La3Ni4Zn2 [C2/m] was studied in r2SCAN, where its La 5d partial density of states at the Fermi level per eV per La atom equals 0.76, its La 4f partial density of states at the Fermi level per eV per La atom equals 0.074, its Ni 3d partial density of states at the Fermi level per eV per Ni atom equals 0.39 and its Zn 3d partial density of states at the Fermi level per eV per Zn atom equals 0.014.
Within r2SCAN, Ni14IrSn [Amm2] is found to have a Ni 3d partial density of states at the Fermi level per eV per Ni atom of 1.11, an Ir 5d partial density of states at the Fermi level per eV per Ir atom of 0.66, a Sn 5s partial density of states at the Fermi level per eV per Sn atom of 0.076 and a Sn 5p partial density of states at the Fermi level per eV per Sn atom of 0.18.
Within r2SCAN, MgHf4S8 [C2/m] is found to have a Hf 5d partial density of states at the Fermi level per eV per Hf atom of 0.79 and a S 3p partial density of states at the Fermi level per eV per S atom of 0.098.
Y2MnCoGe2C [Cm] was studied in r2SCAN, where its Y 4d partial density of states at the Fermi level per eV per Y atom equals 0.47, its Mn 3d partial density of states at the Fermi level per eV per Mn atom equals 0.51, its Co 3d partial density of states at the Fermi level per eV per Co atom equals 0.77, its Ge 4s partial density of states at the Fermi level per eV per Ge atom equals 0.012, its Ge 4p partial density of states at the Fermi level per eV per Ge atom equals 0.24 and its C 2p partial density of states at the Fermi level per eV per C atom equals 0.15.